Calculated properties

## tetragonal FGaO (P41212)
optB86b-vdW results
net magnetization: 0.00 μB per atom

## Cu2In2O5 (P2/c)
DFT-r2SCAN results
net magnetization: 0.00 μB per atom

## triclinic C12H12Cl4N2O2Pu (P-1)
r2SCAN+rVV10 results
net magnetization: 0.06 μB per atom

## BaSbTe3 (P212121)
DFT-HSE06 results
net magnetization: 0.00 μB per atom

## matlockite-type ClGdO, uniaxially strained by +1.5% along [001]
DFT-HSE06 results
net magnetization: 2.33 μB per atom

## monoclinic Nb2O6Sr (C2/c)
DFT-HSE06 results
net magnetization: 0.00 μB per atom

## TaNiAs (Pnma)
DFT-r2SCAN results
net magnetization: 0.00 μB per atom

## monoclinic Cl6KV (C2/c)
DFT-r2SCAN results
net magnetization: 0.00 μB per atom

## weberite-type Gd3NbO7 (C2221), shear strain of +4.5% between the [010] and [100] directions
TM results
net magnetization: 1.91 μB per atom

## orthorhombic CdF2ORb2 (Immm)
r2SCAN+rVV10 results
net magnetization: 0.00 μB per atom

## orthorhombic B6Mn5 (Cmmm)
DFT-r2SCAN results
net magnetization: 1.03 μB per atom

## MoPd6Zn (P4/mmm)
DFT-r2SCAN results
net magnetization: 0.00 μB per atom